Pb₃SnLa₄O₄ (space group No. 107) by TM => unit-cell volume 564.3 Å³, number of formula units Z 2
Ru₂TaGe (space group No. 139) by r2SCAN => unit cell volume 117.2 Å³, number of atoms in the cell 8, volume per atom 14.65 Å³